DFT results

Calculations on a F substitutional on Te in stannite CdCu₂GeTe₄ (in the growth limit that most favours this defect) with r2SCAN+rVV10 with HSE06 band edges yield a ΔEf(q = -1) with the Fermi energy at the VBM of 2.17 eV.

With r2SCAN with HSE06 band edges, we obtain for Si vacancy in SrGa2Si2O8 [P21/c] (site 4e at 0.45 0.7 0.06, in the growth that favours it most) a ΔEf(q = -4) with the Fermi energy at the VBM of 20.68 eV.

With r2SCAN with HSE06 band edges, we obtain for a Li substitutional on Ca in gittinsite (ZrCaSi₂O₇) (in the growth limit that most favours this defect) (remark: further charges may be stable) a ΔEf(q = 0) with the Fermi energy at the VBM of 1.88 eV and a ΔEf(q = -1) with the Fermi energy at the VBM of 3.37 eV.

With r2SCAN with HSE06 band edges, we obtain for a Tm substitutional on Zn in LiNbO3-type TiZnO₃ (in the growth limit that most favours this defect) (remark: further charges may be stable) a ΔEf(q = +1) with the Fermi energy at the VBM of -2.79 eV.

Calculations on a C substitutional on N in Li₈N₂Te [No. 109] (in the growth limit that most favours this defect) with r2SCAN with HSE06 band edges yield a ΔEf(q = +1) with the Fermi energy at the VBM of 1.21 eV, a ΔEf(q = 0) with the Fermi energy at the VBM of 1.98 eV and a ΔEf(q = -1) with the Fermi energy at the VBM of 3.94 eV.

Calculations on a Cu substitutional on Zn in zinc-blende ZnS [No. 216] (in the growth limit that most favours this defect) with r2SCAN with HSE06 band edges (remark: further charges may be stable) yield a ΔEf(q = 0) with the Fermi energy at the VBM of 0.26 eV and a ΔEf(q = -1) with the Fermi energy at the VBM of 1.76 eV.

With r2SCAN with HSE06 band edges, we obtain for an O substitutional on Sb in MgSrSbF [No. 129] (in the growth limit that most favours this defect) a ΔEf(q = +1) with the Fermi energy at the VBM of 0.47 eV, a ΔEf(q = 0) with the Fermi energy at the VBM of 2.13 eV and a ΔEf(q = -1) with the Fermi energy at the VBM of 4.12 eV.

With r2SCAN+rVV10 with HSE06 band edges, we obtain for a Sn substitutional on As in AgRb₂As₃Se₆ [No. 14] (4e site at (0.34, 0.54, 0.37), most favorable growth conditions for the defect) a ΔEf(q = +1) with the Fermi energy at the VBM of 0.54 eV, a ΔEf(q = 0) with the Fermi energy at the VBM of 0.83 eV and a ΔEf(q = -1) with the Fermi energy at the VBM of 1.58 eV.